First-principles data

Crystal	Symmetry	System	Theory	Result
Si$_6$Ge$_5$Sn	Pm, #6	neutral silicon-site vacancy (site 1 of 6), 24-atom simulation cell	r²SCAN	average outward displacement of the defect's nearest neighbors -0.574 Å; largest host-atom relaxation distance 2.011 Å
CrVO$_3$	P1, #1	-	r2SCAN+U	net magnetization 0.20 μB/atom
C11H10O5	P21	-	r2SCAN+rVV10	energy above the ground-state hull 176 meV/atom; E$_{coh}$ 5.15 eV atom⁻¹; density 1.62 g cm⁻³
NiPdAu2Bi6	P21/c	-	r2SCAN+rVV10	6s orbital population per Bi atom (occupied states) 1.9; bismuth 6s band centre (filled states only, Fermi level at zero) -11.00 eV; 6p orbital population per Bi atom (occupied states) 3.2; bismuth 6p band centre (filled states only, Fermi level at zero) -3.16 eV